First-principles data

## LiC5 in Cmmm, No. 65, spin-orbit: if heavy
isotropic Eliashberg theory in r²SCAN results
superconducting temperature by isotropic Eliashberg theory in r2SCAN, with any correction for spin-orbit coupling: 0.9 K